Within DFT (r2SCAN), SrNi2Sn in No. 51 is found to have a theoretical band gap of 0.00 eV.
A Ti-on-Zr antisite in Pb3ZrTi2O9 in No. 8 was studied in DD-RSH-CAM, where its (4+/0) charge transition level above the VBM equals 0.47 eV, its (4+/0) charge transition level below the CBM equals 3.53 eV, its (0/1−) charge transition level above the VBM equals 3.61 eV and its (0/1−) charge transition level below the CBM equals 0.39 eV.
Within DFT (r2SCAN), MnNi4Pt4 in No. 139 is found to have a (ρλ)_max (worst transport axis) of 9.98 ×10⁻¹⁶ Ω m² and a spin polarisation of the current of 48 %.
As measured, unstrained Ti2InC (P63/mmc) has a band gap of 0 eV (a metal, no gap). Within DFT (LDA), Ti2InC MAX phase (ε_[0001] = -1.5%, uniaxial) is found to have a theoretical band gap of 0.00 eV.
ZrNF in P21/c was studied in hybrid DFT (HSE06), where its theoretical band gap equals 3.29 eV.
Within r2SCAN and HSE06, CaSmCuO3Cl in No. 129 is found to have an ion-clamped dielectric constant of 4.15, an ε_ion of 9.93, a refractive index n of 2.04, a Δn of 0.188, an optical reflectivity at photon energies below E_g of 0.117 and an electronic polarizability volume of 12.5 Å³ per formula unit.
La2Zn3Ga4Sn in P-4m2 was studied in DFT (r2SCAN), where its La 5d PDOS at E_F (states/eV/La atom) equals 0.30, its La 4f PDOS at E_F (states/eV/La atom) equals 0.10, its Zn 3d PDOS at E_F (states/eV/Zn atom) equals 0.010, its Ga 4s PDOS at E_F (states/eV/Ga atom) equals 0.026, its Ga 4p PDOS at E_F (states/eV/Ga atom) equals 0.23 and its Sn 5s PDOS at E_F (states/eV/Sn atom) equals 0.060.
Within r2SCAN+rVV10, YZrAsS5 in No. 33 is found to have a formation energy from the elements of -1.45 eV/atom.
BaMgBiH in No. 156 was studied in r2SCAN+rVV10, where its DOS effective mass m_d* of the conduction band equals 0.34 m_e, its conduction band effective density of states N_c at 300 K equals 5e+18 per cm³, its E_CB2 − E_CB1 equals 1.45 eV, its hole effective mass equals 0.71 m_e, its effective hole mass for density of states calculations equals 0.81 m_e and its N_V (300 K) equals 1.8e+19 per cm³.
Within DFT (r2SCAN), Sr6IrAg in No. 163 is found to have an incompressibility of 17 GPa.
Within r2SCAN+rVV10, Ba(BrO3)2 in No. 15 is found to have a theoretical band gap of 4.73 eV.
CuSeO4 in Pnma was studied in DFT (r2SCAN) (remark: Some of its fitted couplings may be false, so none of these values can be relied on), where its average spin moment per Cu atom including induced moments equals 1 μ_B.
NbW3Al4 in No. 6 (keeping the Ti3NbAl4 lattice) was studied in MACE-MPA-0 (machine-learned potential) (remark: without LO-TO splitting), where its maximum zone-center phonon frequency (no LO-TO splitting) equals 276 cm⁻¹.
Within r2SCAN+rVV10, VW4Se10 in R3m (remark: without LO-TO splitting) is found to have a maximum zone-center phonon frequency (no LO-TO splitting) of 362 cm⁻¹.
Within DFT (r2SCAN), NdRhZn in No. 62 is found to have a cell volume per atom of 19.9 Å^3/atom.
Sr2La2O2Te3 in No. 12 was studied in SevenNet-l3i5 (machine-learned potential), where its formation energy from the elements equals -2.28 eV/atom.